DFT results

Formula; Space group; Functional; Result
Si2O3Se; Ima2; r²SCAN; "unit cell volume 456.2 Å³; number of formula units Z 4; volume per atom 19.01 Å³"
ZrSeTe; P-3m1; rVV10; "unit cell volume 173.0 Å³; number of atoms in the cell 6"
Fe2(AsO4)(PO4); C2; r2SCAN+U; unit cell volume (Z = 2) 412.1 Å³
Hf2As; P4/nmm; LDA; unit cell volume (Z = 2) 109.3 Å³
LaCrS3; Pnma; GGA-PBEsol; "unit cell volume 378.3 Å³; number of formula units Z 4"
ZrHfO4; Pmmn; GGA-PBE; "unit cell volume (12 atoms) 136.6 Å³; volume per atom 11.38 Å³"
C2H8Cl2N4S2Zn; P-1; rVV10; "cell volume 495.6 Å³; number of formula units Z 2"
SnCuZnSiAs4; I-4; LDA; conventional cell volume (Z = 2) 350.7 Å³